r2SCAN+rVV10 predicts that amorphous As45Ge25Se30 (remark: a learned potential made the glass) has a harmonic specific heat at 100 K of 0.220 kJ/(kg K), a harmonic specific heat at 150 K of 0.268 kJ/(kg K), a harmonic specific heat at 200 K of 0.292 kJ/(kg K), a harmonic specific heat at 250 K of 0.305 kJ/(kg K), a harmonic specific heat at 300 K of 0.312 kJ/(kg K) and a harmonic specific heat at 400 K of 0.320 kJ/(kg K).

r2SCAN predicts that a-W77Cu23 (remark: a learned potential made the glass; some cells are partly ordered) has a harmonic specific heat at 100 K of 0.111 kJ/(kg K), a harmonic specific heat at 150 K of 0.134 kJ/(kg K), a harmonic specific heat at 200 K of 0.144 kJ/(kg K), a harmonic specific heat at 250 K of 0.149 kJ/(kg K), a harmonic specific heat at 300 K of 0.152 kJ/(kg K) and a harmonic specific heat at 400 K of 0.156 kJ/(kg K).

r2SCAN+rVV10 gives melt-quenched amorphous Si0.58Mg0.34Ca0.08O1.072N0.339 (remark: a learned potential made the glass) a harmonic specific heat at 100 K of 0.260 kJ/(kg K), a harmonic specific heat at 150 K of 0.426 kJ/(kg K), a harmonic specific heat at 200 K of 0.565 kJ/(kg K), a harmonic specific heat at 250 K of 0.678 kJ/(kg K), a harmonic specific heat at 300 K of 0.770 kJ/(kg K) and a harmonic specific heat at 400 K of 0.902 kJ/(kg K).

r2SCAN+rVV10 gives melt-quenched amorphous As35Te53S12 (remark: a learned potential made the glass) a harmonic specific heat at 100 K of 0.192 kJ/(kg K), a harmonic specific heat at 150 K of 0.220 kJ/(kg K), a harmonic specific heat at 200 K of 0.234 kJ/(kg K), a harmonic specific heat at 250 K of 0.241 kJ/(kg K), a harmonic specific heat at 300 K of 0.245 kJ/(kg K) and a harmonic specific heat at 400 K of 0.249 kJ/(kg K).

r2SCAN+rVV10 predicts that melt-quenched amorphous 89.5SiO2–10.5P2O5 (mol%) (remark: a learned potential made the glass) has a harmonic specific heat at 100 K of 0.261 kJ/(kg K), a harmonic specific heat at 150 K of 0.408 kJ/(kg K), a harmonic specific heat at 200 K of 0.533 kJ/(kg K), a harmonic specific heat at 250 K of 0.639 kJ/(kg K), a harmonic specific heat at 300 K of 0.729 kJ/(kg K) and a harmonic specific heat at 400 K of 0.868 kJ/(kg K).

r2SCAN+rVV10 predicts that melt-quenched amorphous 78.8SiO2–21.2B2O3 (mol%) (remark: a learned potential made the glass) has a harmonic specific heat at 100 K of 0.286 kJ/(kg K), a harmonic specific heat at 150 K of 0.434 kJ/(kg K), a harmonic specific heat at 200 K of 0.563 kJ/(kg K), a harmonic specific heat at 250 K of 0.674 kJ/(kg K), a harmonic specific heat at 300 K of 0.771 kJ/(kg K) and a harmonic specific heat at 400 K of 0.924 kJ/(kg K).

r2SCAN+rVV10 predicts that melt-quenched amorphous 53.8In2O3–46.2SnO2 (mol%) (remark: a learned potential made the glass) has a harmonic specific heat at 500 K of 0.421 kJ/(kg K) and a harmonic specific heat at 600 K of 0.433 kJ/(kg K).

r2SCAN+rVV10 gives melt-quenched amorphous 52HfO2–48BaO (mol%) (remark: a learned potential made the glass) a harmonic specific heat at 500 K of 0.316 kJ/(kg K) and a harmonic specific heat at 600 K of 0.324 kJ/(kg K).

r2SCAN+rVV10 predicts that melt-quenched amorphous 86.4SiO2–13.6B2O3 (mol%) (remark: a learned potential made the glass) has a harmonic specific heat at 100 K of 0.271 kJ/(kg K), a harmonic specific heat at 150 K of 0.421 kJ/(kg K), a harmonic specific heat at 200 K of 0.550 kJ/(kg K), a harmonic specific heat at 250 K of 0.661 kJ/(kg K), a harmonic specific heat at 300 K of 0.757 kJ/(kg K) and a harmonic specific heat at 400 K of 0.906 kJ/(kg K).

r2SCAN+rVV10 gives melt-quenched amorphous Si0.58Al0.42O0.768N0.681 (remark: a learned potential made the glass) a harmonic specific heat at 500 K of 0.981 kJ/(kg K) and a harmonic specific heat at 600 K of 1.04 kJ/(kg K).

r2SCAN gives a-Fe49Co27B24 (remark: a learned potential made the glass) a harmonic specific heat at 100 K of 0.227 kJ/(kg K), a harmonic specific heat at 150 K of 0.331 kJ/(kg K), a harmonic specific heat at 200 K of 0.395 kJ/(kg K), a harmonic specific heat at 250 K of 0.437 kJ/(kg K), a harmonic specific heat at 300 K of 0.464 kJ/(kg K) and a harmonic specific heat at 400 K of 0.496 kJ/(kg K).

r2SCAN+rVV10 predicts that melt-quenched amorphous Ge40S34Se26 (remark: a learned potential made the glass) has a harmonic specific heat at 500 K of 0.399 kJ/(kg K) and a harmonic specific heat at 600 K of 0.403 kJ/(kg K).

r2SCAN+rVV10 gives melt-quenched amorphous Sb33Ge30S37 (remark: a learned potential made the glass) a harmonic specific heat at 500 K of 0.329 kJ/(kg K) and a harmonic specific heat at 600 K of 0.332 kJ/(kg K).

r2SCAN+rVV10 predicts that melt-quenched amorphous 46B2O3–54CaO (mol%) (remark: a learned potential made the glass) has a harmonic specific heat at 100 K of 0.332 kJ/(kg K), a harmonic specific heat at 150 K of 0.493 kJ/(kg K), a harmonic specific heat at 200 K of 0.620 kJ/(kg K), a harmonic specific heat at 250 K of 0.725 kJ/(kg K), a harmonic specific heat at 300 K of 0.812 kJ/(kg K) and a harmonic specific heat at 400 K of 0.948 kJ/(kg K).

r2SCAN+rVV10 predicts that melt-quenched amorphous Ge40S21Te21Se18 (remark: a learned potential made the glass) has a harmonic specific heat at 100 K of 0.216 kJ/(kg K), a harmonic specific heat at 150 K of 0.261 kJ/(kg K), a harmonic specific heat at 200 K of 0.284 kJ/(kg K), a harmonic specific heat at 250 K of 0.297 kJ/(kg K), a harmonic specific heat at 300 K of 0.305 kJ/(kg K) and a harmonic specific heat at 400 K of 0.313 kJ/(kg K).

r2SCAN+rVV10 predicts that melt-quenched amorphous Si0.68Al0.26B0.06O1.384N0.304 (remark: a learned potential made the glass) has a harmonic specific heat at 500 K of 0.991 kJ/(kg K) and a harmonic specific heat at 600 K of 1.06 kJ/(kg K).

r2SCAN+rVV10 gives amorphous Ti59Al29Ta12 oxide (remark: a learned potential made the glass) a harmonic specific heat at 500 K of 0.713 kJ/(kg K) and a harmonic specific heat at 600 K of 0.744 kJ/(kg K).

r2SCAN gives a-Ni88P12 (remark: a learned potential made the glass; some cells are partly ordered) a harmonic specific heat at 500 K of 0.435 kJ/(kg K) and a harmonic specific heat at 600 K of 0.440 kJ/(kg K).

r2SCAN+rVV10 predicts that melt-quenched amorphous Hf0.34Al0.31Si0.29La0.06O1.483N0.222 (remark: a learned potential made the glass) has a harmonic specific heat at 500 K of 0.506 kJ/(kg K) and a harmonic specific heat at 600 K of 0.530 kJ/(kg K).

r2SCAN+rVV10 gives melt-quenched amorphous Hf0.89Al0.11O1.748N0.132 (remark: a learned potential made the glass) a harmonic specific heat at 100 K of 0.116 kJ/(kg K), a harmonic specific heat at 150 K of 0.173 kJ/(kg K), a harmonic specific heat at 200 K of 0.219 kJ/(kg K), a harmonic specific heat at 250 K of 0.254 kJ/(kg K), a harmonic specific heat at 300 K of 0.280 kJ/(kg K) and a harmonic specific heat at 400 K of 0.314 kJ/(kg K).

r2SCAN+rVV10 predicts that amorphous Ga48In28Sn24 oxide (remark: a learned potential made the glass) has a harmonic specific heat at 100 K of 0.173 kJ/(kg K), a harmonic specific heat at 150 K of 0.259 kJ/(kg K), a harmonic specific heat at 200 K of 0.325 kJ/(kg K), a harmonic specific heat at 250 K of 0.376 kJ/(kg K), a harmonic specific heat at 300 K of 0.412 kJ/(kg K) and a harmonic specific heat at 400 K of 0.460 kJ/(kg K).

r2SCAN+rVV10 gives melt-quenched amorphous Ge35Sb32S33 (remark: a learned potential made the glass) a harmonic specific heat at 100 K of 0.214 kJ/(kg K), a harmonic specific heat at 150 K of 0.262 kJ/(kg K), a harmonic specific heat at 200 K of 0.288 kJ/(kg K), a harmonic specific heat at 250 K of 0.302 kJ/(kg K), a harmonic specific heat at 300 K of 0.311 kJ/(kg K) and a harmonic specific heat at 400 K of 0.320 kJ/(kg K).

r2SCAN+rVV10 predicts that amorphous Sb19Te47S34 (remark: a learned potential made the glass) has a harmonic specific heat at 500 K of 0.261 kJ/(kg K) and a harmonic specific heat at 600 K of 0.262 kJ/(kg K).

r2SCAN predicts that a-W57B31Nb12 (remark: a learned potential made the glass) has a harmonic specific heat at 500 K of 0.194 kJ/(kg K) and a harmonic specific heat at 600 K of 0.198 kJ/(kg K).